At the r2SCAN+rVV10 with HSE06 band edges level, hexagonal AlN(11-20) covered by HfO₂(010) [Pbca] shows a valence band step from AlN to HfO₂ of -0.970 eV and a conduction band step from AlN to HfO₂ of -0.605 eV.

According to HSE06 with spin–orbit coupling, free holes in Ge (space group P4₃2₁2) has a Seebeck coefficient α for a doping density of 1e+18/cm³ at 900 K of 507 uV/K, a Seebeck coefficient α for a doping density of 1e+19/cm³ at 900 K of 490 uV/K, a Seebeck coefficient α for a doping density of 1e+20/cm³ at 900 K of 298 uV/K and a Seebeck coefficient α for a doping density of 1e+21/cm³ at 900 K of 126 uV/K.

According to r2SCAN with HSE06 band edges, a substitutional magnesium impurity at the gallium site in Ga₅Lu₃O₁₂ garnet (Wyckoff position 16a (0, 0, 0)) (remark: further charges may be stable) has a number of unpaired spins in charge state 0 of 1 and a number of unpaired spins in charge state -1 of 0.00.

At the r2SCAN+rVV10 level, InSn3Se4 (space group P4/mmm) shows a (ρλ)_max (worst transport axis) of 86.1 ×10⁻¹⁶ Ω m².

According to PBEsol+DMFT, Fe2Co4ZnSi (space group P4/nmm) (2 + 2 superlattice) has a maximum long-time d-shell magnetic moment in the paramagnetic phase of 2.507 μB and a highest instantaneous on-site magnetic moment of the d electrons of 2.721 μB.

According to r2SCAN meta-GGA, NbNaSeS (space group P6₃mc) has a me* in the ab plane of 0.80 m0 and an electron effective mass along the c axis of 0.45 m0.

According to r2SCAN meta-GGA, MoMn5 (space group F-43m) has a molybdenum electric field gradient (Vzz) of -3.22 ×10²¹ V/m², an EFG asymmetry parameter η at the Mo site of 0.00, a magnitude of CQ(Mo) of 1.72 MHz and a highest NQR transition frequency for Mo of 0.515 MHz.

At the r2SCAN+rVV10 level, C₁₈H₁₄AuCl₂PSe (space group P-1) shows a phosphorus electric field gradient (Vzz) of 3.29 ×10²¹ V/m², an EFG asymmetry parameter η at the P site of 0.36, a selenium electric field gradient (Vzz) of -53.5 ×10²¹ V/m² and an EFG asymmetry parameter η at the Se site of 0.50.

At the r2SCAN meta-GGA level, Y6Ag5Ge (space group Cmmm) shows a CIELAB lightness L* of 72, an a* coordinate in CIELAB color space of 2, a color parameter b* of 7 and a chroma in the CIE L*a*b* colour space of 8.

According to r2SCAN meta-GGA, K2ZnCr4O14·2H2O (space group P-1) has an effective electron mass at 6° to the [1−10] direction of 6.3 m0 and an effective electron mass at 2° to the [110] direction of 6.6 m0.

According to r2SCAN+rVV10, ZnV2O2F8 (space group P-1) has a NN V–O separation of 1.55 angstrom, a NN V–F separation of 1.80 angstrom and a NN Zn–F separation of 2.00 angstrom.

According to r2SCAN and HSE06, PdGd₂BaO₅ (space group P4/mbm) has a frequency of the most intense IR-active phonon of 585 cm^-1, an intensity of the strongest IR band of 1500 km/mol, an IR intensity summed over all modes of 7183 km/mol and a max. polar LO freq. of 707 cm^-1.

According to r2SCAN+rVV10, Na5Br4Cl (space group Immm) has a ⟨V_Bader⟩(Na) of 9.4 Å^3, a ⟨V_Bader⟩(Br) of 41.2 Å^3 and a ⟨V_Bader⟩(Cl) of 36.5 Å^3.

At the r2SCAN with HSE06 band edges level, a substitutional lithium impurity at the strontium site in CaSrF₄ (space group R-3m) (remark: further charges may be stable) shows an acceptor ionization energy (-/0) of 3.01 eV and a transition level ε(-/0) measured down from the CBM of 6.03 eV.

According to r2SCAN meta-GGA, Ag₂YbLiSbP (space group P3m1) (1/1 superlattice) has a crystal density of 7.652 g/cm^3, a mean nearest-neighbour distance of 2.707 angstrom, a lattice parameter along the a axis of 4.385 angstrom, a unit-cell parameter c of 7.147 angstrom, an average bond length from P to its 10 closest atoms of 2.891 angstrom and an average bond length from Sb to its 10 closest atoms of 3.026 angstrom.

According to HSE06 hybrid DFT, Sn₄In₄AgCu (space group Amm2) has a formation energy from the elements of 0.1 eV/atom.

According to r2SCAN shifted to the HSE06 gap, La₃CF₅ (space group C2/c) has a refractive index extrapolated to infinite wavelength of 2.06, an optical dielectric constant of 4.25, an optical constant n at 589 nm of 2.18, a Δn(λ → ∞) of 0.067, a birefringence at 589 nm of 0.079 and an Abbe number Vd of 10.

At the r2SCAN+rVV10 level, Cm2CBr2 (space group P-3m1) shows a size of the spin moment μS per curium atom with spin-orbit interaction included of 6.42 μB, a magnitude of the C spin magnetic moment with spin-orbit coupling of 0.25 μB and a net spin moment with SOC of 13.66 μB per formula unit.

At the r2SCAN meta-GGA level, NbZr₄C₅ (space group I4/mmm) shows an averaged Zr self-IFC of 283 N/m, an averaged Nb self-IFC of 178 N/m and an averaged C self-IFC of 205 N/m.

At the r2SCAN meta-GGA level, pyrite-type MnS₂ shows a θCW of -623 K. Experimentally, it has a Curie-Weiss temperature of -590 K.

According to PBE0, the complex formed by a substitutional carbon impurity at the oxygen site and a substitutional chlorine impurity at the oxygen site in monoclinic Ga₂O₃ (remark: C_O–Cl_O(+5) may not be converged; the host may rearrange around C_O–Cl_O(+5)) has a metastable transition level ε(4+/5+) measured from the VBM of 2.39 eV.

According to r2SCAN with spin–orbit coupling, free holes in GaH₂P₃O₁₀·2H₂O (space group P2/c) (remark: The holes are so heavy that they may hop rather than move in bands, which the calculation assumes) has a Seebeck coefficient α for a doping density of 1e+18/cm³ at 900 K of 799 uV/K, a Seebeck coefficient α for a doping density of 1e+19/cm³ at 900 K of 601 uV/K, a Seebeck coefficient α for a doping density of 1e+20/cm³ at 900 K of 403 uV/K and a Seebeck coefficient α for a doping density of 1e+21/cm³ at 900 K of 205 uV/K.

At the r2SCAN meta-GGA level, lacunar spinel V₄AlS₈ (space group F-43m) shows a net magnetic moment μ of 0.4 μ_B/atom.

According to r2SCAN, with independent particles, AlPtMn (space group P6₃/mmc) has a k_film(248 nm) of 1.97 and a thin-film refractive index (n) at λ = 248 nm of 1.81.

According to r2SCAN+rVV10, amorphous La58Sr42 oxide (remark: a learned potential made the glass) has a Cahill-Watson-Pohl minimum thermal conductivity at room temperature of 0.61 W m⁻¹ K⁻¹, a Cahill–Pohl κ_min in the high-temperature limit of 0.64 W m⁻¹ K⁻¹, a longitudinal speed of sound of 4.07 km s⁻¹ and a vT of 2.01 km s⁻¹.

According to M06-HF, KRhTe2 (space group R-3m) has a theoretical minimum vertical band gap of 5.761 eV.

According to r2SCAN meta-GGA, SnAgHo (space group P6₃mc) has an occupation n_5d per Ho atom of 2.2, an occupied Ho 5d band center relative to the Fermi level of -2.63 eV, an occupation n_4d per Ag atom of 9.7, an occupied Ag 4d band center relative to the Fermi level of -5.65 eV, an occupation n_5s per Sn atom of 1.4 and an occupied Sn 5s band center relative to the Fermi level of -8.05 eV.

According to SCAN+rVV10, BaTiF6 (space group Cmme) (remark: doubtful) has a hole conductivity effective mass (directional harmonic mean) of 2.107 m0.

At the r2SCAN meta-GGA level, AlAu₆Ag₅ (space group Cmmm) shows an ε″ (interband, 0.5 eV) of 80, an ε″ (interband, 0.75 eV) of 34, an ε″ (interband, 1 eV) of 16, an ε″ (interband, 1.25 eV) of 10, an ε″ (interband, 1.5 eV) of 6.2 and an ε″ (interband, 2 eV) of 3.6.

At the r2SCAN meta-GGA level, the (110) face of IrF₄ (space group Fdd2) (terminated by a half-occupied layer of F over a half-occupied layer of F and F) shows a site-projected magnetic moment of the outermost Ir atoms of 0.43 μB.

According to HSE06 hybrid DFT, In₂MnCsBr₅ (space group I4/mcm) has a theoretical smallest valence-to-conduction band separation at the same k-point of 3.12 eV.

At the r2SCAN meta-GGA level, BiInAg₄ (space group F-43m) shows a 4d-projected local density of states at the Fermi level per eV per silver atom of 0.034, a 5s-projected local density of states at the Fermi level per eV per indium atom of 0.12, a 5p-projected local density of states at the Fermi level per eV per indium atom of 0.28, a 6s-projected local density of states at the Fermi level per eV per bismuth atom of 0.044 and a 6p-projected local density of states at the Fermi level per eV per bismuth atom of 0.49.